compound	space group	system	method	remark	result
413 MAX phase AlTi₄N₃	-	mobile holes (h⁺)	HSE06 + SOC	-	900 K Seebeck coefficient when doped to 1e+18 carriers per cubic centimeter -33 μV/K; 900 K Seebeck coefficient when doped to 1e+19 carriers per cubic centimeter -33 μV/K; 900 K Seebeck coefficient when doped to 1e+20 carriers per cubic centimeter -30 μV/K; 900 K Seebeck coefficient when doped to 1e+21 carriers per cubic centimeter -11 μV/K
monoclinic Ag₂Ga₂Te₃Se	C2	substitutional silicon impurity at the gallium site, under the most favorable growth conditions for the defect	r2SCAN+rVV10 with HSE06 band edges	further charges may be stable	E_form at the VBM (q = +1) 0.16 eV; E_form at the VBM (q = -1) 2.47 eV
monoclinic Ca₃Ag₂Zn₄	C2/m	-	DFT (r2SCAN)	-	modulus of elasticity in shear 17.7 GPa; Young modulus 47.1 GPa; negative ratio of transverse to axial strain 0.33; crystal density 4.96 g/cm3; modulus of hydrostatic compression 41.5 GPa; A_U 0.79
film of Al(111) [Fm-3m] on La₂O₂S(01-11) [P-3m1]	-	-	r2SCAN+rVV10	this method failed a lab check: work of separation	work of separation 0.893 J m-2